Simulation summary

ZrF (R-3m) by r2SCAN+rVV10 -> modulus of elasticity in shear 29.8 GPa, elastic modulus 77.2 GPa, Poisson coefficient 0.29, ρ 5.60 g/cm³, bulk modulus 49.6 GPa, universal elastic anisotropy (A_U) 3.7